## NbVAu (P-1)
r2SCAN results
electronic DOS at the Fermi energy: 0.76 per eV per atom

## Tl3Pu2HfS6 (C2/m)
r2SCAN+rVV10 results
n(Hf 5d) per atom summed over filled states: 2.6
n(S 3p) per atom summed over filled states: 4.5
band center ε_3p − E_F of occupied S states: -4.13 eV

## Ba2Mg4InSn3 (P-4m2)
PET-OMat-S (machine-learned potential) results
volume per atom: 29.8 Å³/atom

## Rb2BaU2O7 (I4/mmm)
r2SCAN+U results
energy above the ground-state hull: 0.0 meV per atom
calculated density: 6.78 g/cm³

## C13H9BrF5N (Pc)
r2SCAN+rVV10 results
n(Br 4p) per atom summed over filled states: 5.7
Br 4p-band center vs. VBM (occupied states): -0.23 eV
n(F 2p) per atom summed over filled states: 5.2
F 2p-band center vs. VBM (occupied states): -6.36 eV

## Tl3WBr6 (P2_1/c)
r2SCAN+U+rVV10 results
W-site μ_spin magnitude (incl. SOC): 2.04 μB

## MgW0.25Mo0.75O4 (P2/c), random alloy
r2SCAN results
alloy mixing energy E_mix: -0.1 meV per atom
regular-solution coefficient of the mixing energy: -0.003 eV per shared site
calculated density: 5.24 g/cm³
V/V_Vegard − 1: 0.0 %

## Ba5Ga5Si (P-6m2)
r2SCAN results
absorption cross section per unit volume of a small sphere in water from 400 to 700 nm: 14 μm²/μm³
absorption cross section per unit volume of a small sphere in water from 700 to 1350 nm: 4.8 μm²/μm³

## (100)-oriented Zn8Se7S surface (F-43m), top layer a half layer of Zn, then 4 Se, from the bulk band edges
HSE06 results
conduction band minimum below the vacuum level: 3.47 eV

## SrMnSb2 (P4/nmm), -0.75% biaxial strain in the (001) plane
PBEsol+DMFT results
largest lasting magnetic moment of any d shell in the paramagnetic regime: 4.681 μB
largest equal-time local magnetic moment of any d shell: 4.718 μB

## amorphous Si47Al25Zn16La12 oxide
r2SCAN+rVV10 results
remark: a learned potential made the glass; this method failed its lab check; its conductivities tend to be low
κ_AF(100 K): 0.395 W m-1 K-1
κ_AF(150 K): 0.540 W m-1 K-1
κ_AF(200 K): 0.642 W m-1 K-1
κ_AF(250 K): 0.715 W m-1 K-1
κ_AF(400 K): 0.842 W m-1 K-1
κ_AF(500 K): 0.885 W m-1 K-1

## Cu2ZnSiTeS3 (Cm), tellurium vacancy, growth conditions most conducive to defect formation
r2SCAN with HSE06 band edges results
remark: further charges may be stable
formation energy at the VBM for charge state 0: 2.04 eV
formation energy at the VBM for charge state -2: 4.66 eV

## SrCrF6 (C2/m)
r2SCAN+U results
N_v at 300 K: 1.7e+20 per cm³
ΔE to next VB (same spin): 0.21 eV
energy offset to the valence-band maximum of the other spin channel: 1.20 eV

## V2Cu (Fmmm)
WC results
B_0: 185 GPa

## C16H13ClO3S (P-1)
r2SCAN+rVV10 results
average atomic basin volume of carbon from Bader analysis: 10.5 Å3
average atomic basin volume of hydrogen from Bader analysis: 6.4 Å3
average atomic basin volume of oxygen from Bader analysis: 16.8 Å3
average atomic basin volume of sulfur from Bader analysis: 6.9 Å3
average atomic basin volume of chlorine from Bader analysis: 31.1 Å3

## C16H12CoN2O4 (Cc)
r2SCAN+rVV10 results
theoretical band gap: 1.25 eV

## SrCaIrAuIn4 (P1), (001) biaxial strain, ε = +2%
HSE12 results
theoretical band gap: 0.00 eV

## MgSb2F8 (C2/m)
r2SCAN+rVV10 shifted to the HSE06 gap results
direct optical absorption onset E_onset at 1 μm⁻¹: 5.34 eV
theoretical optical absorption onset relative to E_g: 0.01 eV
direct optical absorption onset E_onset at 10 μm⁻¹: 5.74 eV
direct-transition absorption coefficient α(589 nm): 0.00 per μm
ideal PCE at 0.5 μm absorber thickness (direct transitions only): 0.0 %

## Zn2SnSiP4 (I-4)
r2SCAN results
electron density-of-states effective mass: 0.45 m₀
effective density of states for electrons at T = 300 K: 7.6e+18 per cm³
energy distance from the lowest conduction band to the next: 0.22 eV
effective mass of holes: 0.45 m₀
m*_DOS,h: 1.1 m₀
N_v at 300 K: 3.1e+19 per cm³

## CaMn4Sb12 (Im-3)
r2SCAN results
DOS at E_F with SOC: 0.42 per eV per atom

## Ga4SiC4 (P6_3mc)
PBEsol results
m_h* (harmonic average over directions): 0.483 m₀

## ZrTaSTe3 (P3m1)
r2SCAN+D3(BJ) results
volume per atom: 26.9 Å³/atom

## Y5Mg (Cm)
r2SCAN results
stiffness coefficient c44: 27.4 GPa
stiffness coefficient c55: 15.5 GPa
stiffness coefficient c66: 25.6 GPa
stiffness coefficient c15: -8.9 GPa
stiffness coefficient c25: 10.6 GPa
stiffness coefficient c35: 0.3 GPa

## Cs3DyF6 (C2/m)
r2SCAN results
remark: 4f levels left out
theoretical direct band gap: 7.01 eV